Simulation summary

Crystal & Space group & System & Functional & Remark & Result \\
\hline
alpha-SnO & #129 & N$_{O}$-Va$_{O}$ & DFT-HSE06 & - & (-1/+1) thermodynamic transition level above the valence band edge 0.51 eV; (-1/+1) thermodynamic transition level below the conduction band edge 0.11 eV \\
FrRb2F3 & Immm & - & DFT-r2SCAN & - & r²SCAN energy gap without spin-orbit interaction 5.58 eV \\
GaAlTe$_{3}$ & #9 & Si$_{Ga}$ & r²SCAN+rVV10 with HSE06 band edges & further charges may be stable & (-1/+1) thermodynamic transition level below the conduction band edge 0.34 eV \\
InSb(110) grown on CaCrO$_{4}$(100) & - & - & r²SCAN+rVV10 & - & separation work 0.48 J m-2; d$_{min}$ (film–substrate) 2.29 angstrom; dipole potential step across the interface -0.48 eV \\
Sr$_{2}$Au$_{3}$Ga$_{4}$Ge & #115 & - & DFT-r2SCAN & - & DOS(E$_{F}$) (with SOC) 0.41 per eV per atom \\
Ta$_{4}$NiGa(101) surface & #125 & nonmagnetic calculation & DFT-r2SCAN & - & E$_{vac}$ − E$_{F}$ 4.28 eV \\
RbLaCdO$_{3}$ & #11 & - & DFT-HSE06 & - & calculated E$_{g}$^dir 3.71 eV; calculated E$_{g}$^SOC 3.60 eV \\
Fe$_{5}$CoPt$_{2}$ & #139 & - & DFT-r2SCAN & - & interband contribution to ε$_{2}$ at 3 eV 15; interband contribution to ε$_{2}$ at 5 eV 6.2 \\